We ran r2SCAN on cubic potassium zinc trifluoride and found that its unit cell volume is 66.35 Å³, its number of formula units Z is 1 and its volume per atom is 13.27 Å³.
We ran LDA on Cs₃RbSb₂F₁₀ [No. 38] and found that its unit cell volume is 607.8 Å³ and its number of atoms in the cell is 32.
When Cu₂AuPS₄ [No. 82] is calculated with HSE06+D3, the unit cell volume (16 atoms) is 286.6 Å³.
We ran PBEsol on Mo₃Ga₂B₂ [No. 71] and found that its unit cell volume (Z = 2) is 172.0 Å³ and its volume per atom is 12.29 Å³.
We ran PBE on PbSnSe₂ [No. 166] and found that its unit cell volume (hexagonal axes) is 345.4 Å³ and its number of atoms in the cell is 12.
When TiAgAl₃ [No. 156] is calculated with LDA, the unit cell volume (5 atoms) is 86.69 Å³.
We ran EAM (force field) on Cu₅Al₃ [No. 156] and found that its unit cell volume (Z = 1) is 110.2 Å³ and its volume per atom is 13.77 Å³.
We ran r2SCAN on Cu3Ag2In8 [Cmmm] and found that its unit cell volume (26 atoms) is 548.6 Å³.
We ran r2SCAN on Ga5PBi2Sb2 [R3m] and found that its unit cell volume (hexagonal axes, Z = 3) is 848.1 Å³.
When Mg₂TiGeO₆ [No. 146] is calculated with MACE-MPA-0 (machine-learned potential), the unit cell volume (hexagonal axes, Z = 3) is 310.7 Å³.
We ran r2SCAN+rVV10 on Hf₅Pt₂Cu₃In₃Sn₂ [No. 5] and found that its unit cell volume (30 atoms) is 602.7 Å³.
When Nb₃CN₂ [No. 38] is calculated with PBEsol, the unit cell volume (Z = 2) is 137.8 Å³.
When Mn2Ge [P-3m1] is calculated with PBE, the unit cell volume (6 atoms) is 73.80 Å³.
When NaRhTe₂ [No. 160] is calculated with HSE06, the unit cell volume (hexagonal axes) is 306.1 Å³ and the number of atoms in the cell is 12.
When SrCa2N2 [P-3m1] is calculated with r2SCAN, the unit cell volume is 92.25 Å³ and the number of formula units Z is 1.
We ran PBEsol on FeNiPd₂P₂ [No. 115] and found that its unit cell volume is 73.70 Å³ and its number of formula units Z is 1.